Computed values

Q: What does r2SCAN meta-GGA give for the (301) surface of IrAs3 in Im-3 (remark: may be polar)?
A: The surface formation energy is 1.45 J m⁻².

Q: What does r²SCAN shifted to the HSE06 gap give for HfIn2O5 in Pnma, no. 62?
A: The index of refraction for a-polarized light (589 nm) is 2.08, the index of refraction along b at a wavelength of 589 nm is 2.14 and the refractive index along the c axis at 589 nm is 2.09.

Q: What does HSE06 hybrid DFT give for the (001) surface of Cd2GeAs4 in Pnma (ending in 2 As over 2 Cd, from the bulk band edges)?
A: The CBM depth below vacuum is 4.12 eV.

Task: estimate the r2SCAN meta-GGA result for Ga4AuPd3Y2 in P-4m2, no. 115.
Answer: Bader volume averaged over Y sites 16.3 Å^3, Bader volume averaged over Pd sites 22.2 Å^3, Bader volume averaged over Au sites 23.6 Å^3 and Bader volume averaged over Ga sites 15.9 Å^3

Q: What does r2SCAN meta-GGA give for LiHoS2 in R-3m?
A: The shear modulus is 32.4 GPa, the Young's modulus E is 80.7 GPa, the negative ratio of transverse to axial strain is 0.24, the volumetric mass density is 4.87 g cm⁻³, the bulk modulus is 51.2 GPa and the universal elastic anisotropy index is 0.83.

Task: estimate the HSE06 hybrid DFT result for TiSn2V3P6O24 in P1, no. 1.
Answer: maximum magnitude of the atomic-sphere moment μ(V) 1.49 μB

Task: estimate the r²SCAN+rVV10 result for the (10-1) surface of Ba3Sn2P4 in P21/c (ending in Sn over P).
Answer: isotropic surface stress f (tensile positive) 0.2 N/m

Task: estimate the r2SCAN meta-GGA result for NiY4Sb in P21/m, no. 11.
Answer: formation energy from the elements -0.56 eV per atom

Q: What does r2SCAN meta-GGA give for SrAgIrF6 in P-31c?
A: The hole effective mass mh* in the (001) plane is 10 m₀ and the hole effective mass along c is 14 m₀.

Q: What does r²SCAN+rVV10 give for tantalum(110)/N-terminated ditantalum nitride (11−21)?
A: The work of separation W_sep is 4.23 J m⁻², the metal–substrate work of adhesion Wa (not exceeding 2σ_metal) is 4.23 J m⁻², the contact angle θ is 61.3 deg and the interface spacing is 1.29 Å.

Q: What does r²SCAN+rVV10 give for Cmcm NbB(010) on Fm-3m NdS(100)?
A: The work of separation W_sep is 1.96 J m⁻², the shortest interatomic distance across the interface is 2.48 Å and the contact potential difference V_CPD is 1.89 eV.

Task: estimate the r²SCAN+U result for CuLi6B4O10 in P-1, no. 2.
Answer: 3d orbital population per Cu atom (occupied states) 9.2, occupied Cu 3d band centre relative to the VBM -3.35 eV, 2p orbital population per B atom (occupied states) 1.1, occupied B 2p band centre relative to the VBM -5.04 eV, 2p orbital population per O atom (occupied states) 5.1 and occupied O 2p band centre relative to the VBM -3.28 eV

Q: What does r2SCAN meta-GGA give for La7Y5 in C2/m?
A: The shortest La–Y bond length is 3.64 Å, the shortest Y–Y bond length is 3.64 Å and the shortest La–La bond length is 3.66 Å.

Task: estimate the r2SCAN meta-GGA result for Pt2Pd8Fe in C2/m, no. 12.
Answer: electric field gradient Vzz at Fe -0.60 ×10²¹ V/m² and Fe quadrupolar asymmetry parameter ηQ 0.31

Task: estimate the r2SCAN meta-GGA result for UBeBaN3 in P21/m, no. 11.
Answer: formation energy from the elements -1.37 eV per atom

Task: estimate the DFT-LDA result for InPd3 in Pm-3m, no. 221 (+1.5% (111) biaxial strain).
Answer: minimum optical phonon frequency ω_min at the Γ point (imaginary modes negative) 120.7 1/cm

Q: What does HSE06 with spin–orbit coupling give for valence-band holes in ecandrewsite (zinc metatitanate)?
A: The thermopower at 300 K for a doping level of 1e+18 cm⁻³ is 734 uV/K, the thermopower at 300 K for a doping level of 1e+19 cm⁻³ is 536 uV/K, the thermopower at 300 K for a doping level of 1e+20 cm⁻³ is 341 uV/K and the thermopower at 300 K for a doping level of 1e+21 cm⁻³ is 166 uV/K.

Task: estimate the r²SCAN with HSE06 band edges result for Si on Al's site in beta-Al2TiO5 in Cmcm (remark: further charges may be stable).
Answer: unpaired-spin count for q = +1 0.00 and unpaired-spin count for q = 0 1

Q: What does r²SCAN+rVV10 give for PtCuTlCl6 in P312, no. 149?
A: The shortest Pt–Cl bond length is 2.34 Å, the shortest Cu–Cl bond length is 2.49 Å and the shortest Tl–Cl bond length is 3.11 Å.

Task: estimate the r²SCAN with spin–orbit coupling result for α-AlLiSiO4 in R3, no. 146.
Answer: VB spin splitting 0.00 meV and conduction-band spin splitting Δc 0.00 meV

Task: estimate the r²SCAN+rVV10 result for P4/nmm TaMoN(001) on R-3c AlF3(01-12) (remark: this method failed a lab check: work of separation).
Answer: work of separation W_sep 0.647 J m⁻²

Task: estimate the rev-vdW-DF2 result for Mo3Co in C2/m, no. 12.
Answer: electronic density of states near the Fermi level (within about 0.4 eV) 1.125 states/eV per atom, spin polarization near the Fermi level -15.01 % and maximum spin magnetic moment on a single atom 1.145 μB

Q: What does r²SCAN+rVV10 give for SrCs2BrCl3 in Immm, no. 71?
A: The E_hull is 75 meV per atom, the E_coh per atom is 3.72 eV per atom and the volumetric mass density is 3.16 g cm⁻³.

Task: estimate the r2SCAN meta-GGA result for Bi6Ba6O17 in Immm, no. 71.
Answer: resistivity–mean free path product along the worst axis 124 ×10⁻¹⁶ Ω m²

Q: What does r2SCAN meta-GGA give for Nb4InO5F in P4/mmm, no. 123?
A: The average interband ε₂ between 800 and 2500 nm is 4.2.

Q: What does r²SCAN+rVV10 give for CoZn3 in Pm-3m?
A: The volumetric mass density is 8.46 g cm⁻³, the energy relative to the most stable decomposition products is 46 meV per atom, the E_coh per atom is 2.53 eV per atom and the N(EF) is 0.54 per eV per atom.

Task: estimate the r2SCAN meta-GGA result for Pt6RuTa2 in C2/m, no. 12.
Answer: total DOS at the Fermi energy calculated with SOC 0.54 per eV per atom and SOC-corrected cohesive energy 6.38 eV per atom

Q: What does r²SCAN with spin–orbit coupling give for γ-indium monoselenide (remark: The undoped crystal's own electrons and holes change the coefficient by 10 μV/K or more up to 10¹⁸ per cm³ at 900 K, and the second set's often at heavier doping and lower temperature too. Those values hang on the gap, and on giving electrons and holes the same relaxation time. r2SCAN usually makes a gap too narrow. HSE06 gives these bands a gap of 1.13 eV)?
A: The undoped a-axis Seebeck coefficient at 600 K is -611 uV/K, the undoped a-axis Seebeck coefficient at 900 K is -419 uV/K and the Seebeck coefficient Sc of the undoped material at 600 K is -20 uV/K.

Q: What does r2SCAN meta-GGA give for PdPaPN in P4/nmm, no. 129?
A: The electric field gradient Vzz at P is 0.71 ×10²¹ V/m², the P quadrupolar asymmetry parameter ηQ is 0.00, the electric field gradient Vzz at N is 0.46 ×10²¹ V/m², the N quadrupolar asymmetry parameter ηQ is 0.00, the magnitude of e²qQ/h at the N site is 0.229 MHz and the highest pure quadrupole resonance frequency of nitrogen is 0.172 MHz.

Task: estimate the r2SCAN meta-GGA result for the 6H-SiC(000-1)–lead interface.
Answer: interface energy per unit area 2.08 J m⁻²

Q: What does r2SCAN meta-GGA give for Y2CuZn7 in P-4m2?
A: The absorption cross section per unit volume of a small sphere in water from 400 to 700 nm is 29 μm²/μm³ and the absorption cross section per unit volume of a small sphere in water from 700 to 1350 nm is 2.9 μm²/μm³.

Q: What does r2SCAN meta-GGA give for Ag2Cu3Pd6 in R-3m, no. 166?
A: The optical reflectivity R at 450 nm is 57 %, the optical reflectivity R at 550 nm is 61 %, the optical reflectivity R at 633 nm is 65 % and the optical reflectivity R at 650 nm is 66 %.